Simulation summary

In experiments on Pt (Fm-3m), the heat capacity is 25.9 J/(mol K) (fcc, 298 K). With r²SCAN, we obtain for platinum (Pt) an isobaric heat capacity at 300 K of 26.1 J/(mol K), a specific heat c at T = 300 K of 0.134 J/g·K and an electronic specific heat C_el of 1.2 J/(mol K).
Calculations on Zr5AgSb3 (P63/mcm) with r²SCAN yield an isobaric heat capacity at 300 K of 222.3 J/(mol K), a specific heat c at T = 300 K of 0.239 J/g·K and an electronic specific heat C_el of 3.6 J/(mol K).
With r²SCAN, we obtain for Ti2C (Fd-3m) an isobaric heat capacity at 300 K of 57.6 J/(mol K), a specific heat c at T = 300 K of 0.534 J/g·K and an electronic specific heat C_el of 0.9 J/(mol K).
With r²SCAN, we obtain for LaCrGe3 (P63/mmc) an isobaric heat capacity at 300 K of 122.5 J/(mol K), a specific heat c at T = 300 K of 0.300 J/g·K and an electronic specific heat C_el of 1.0 J/(mol K).
With r²SCAN, we obtain for YNi4As2 (P42/mnm) an isobaric heat capacity at 300 K of 171.5 J/(mol K), a specific heat c at T = 300 K of 0.362 J/g·K and an electronic specific heat C_el of 3.5 J/(mol K).
Experiment gives VB (Cmcm) a heat capacity of 36.02 J/(mol K) (298 K). Calculations on CrB-type vanadium monoboride (VB) with r²SCAN yield an isobaric heat capacity at 300 K of 33.6 J/(mol K), a specific heat c at T = 300 K of 0.544 J/g·K and an electronic specific heat C_el of 0.4 J/(mol K).
Calculations on La3Te4 (I-43d) with r2SCAN+rVV10 yield an isobaric heat capacity at 300 K of 179.9 J/(mol K), a specific heat c at T = 300 K of 0.194 J/g·K and an electronic specific heat C_el of 3.5 J/(mol K).
Calculations on Ti8CN7 (Fm-3m) with r²SCAN yield an isobaric heat capacity at 300 K of 304 J/(mol K), a specific heat c at T = 300 K of 0.616 J/g·K and an electronic specific heat C_el of 5 J/(mol K).
As measured, Cu3SbSe4 (I-42m) has a heat capacity of 201 J/(mol K) (298 K). With r²SCAN, we obtain for permingeatite (Cu3SbSe4) an isobaric heat capacity at 300 K of 196.0 J/(mol K), a specific heat c at T = 300 K of 0.311 J/g·K and an electronic specific heat C_el of 1.6 J/(mol K).
With r²SCAN, we obtain for L12 Ni3Ge an isobaric heat capacity at 300 K of 96.0 J/(mol K), a specific heat c at T = 300 K of 0.387 J/g·K and an electronic specific heat C_el of 1.2 J/(mol K).
Calculations on TiAs (P63/mmc) with r²SCAN yield an isobaric heat capacity at 300 K of 47.2 J/(mol K), a specific heat c at T = 300 K of 0.384 J/g·K and an electronic specific heat C_el of 0.6 J/(mol K).
Experimentally, Fe3Si (Fm-3m) has a heat capacity of 98.4 J/(mol K) (298 K). Calculations on triiron silicide (Fe3Si) (Fm-3m) with r²SCAN yield an isobaric heat capacity at 300 K of 94.8 J/(mol K), a specific heat c at T = 300 K of 0.485 J/g·K and an electronic specific heat C_el of 2.0 J/(mol K).
Calculations on Mn3Pt (P-4m2) with r²SCAN yield an isobaric heat capacity at 300 K of 97.6 J/(mol K), a specific heat c at T = 300 K of 0.271 J/g·K and an electronic specific heat C_el of 1.6 J/(mol K).
Calculations on Sc4Co7Ge6 (Im-3m) with r²SCAN yield an isobaric heat capacity at 300 K of 401 J/(mol K), a specific heat c at T = 300 K of 0.390 J/g·K and an electronic specific heat C_el of 3 J/(mol K).